Q: What does PET-OMat-S (machine-learned potential) give for In2Ga2SbTe3 (#44)?
A: The cell volume is 451.5 Å³ and the number of formula units Z is 2.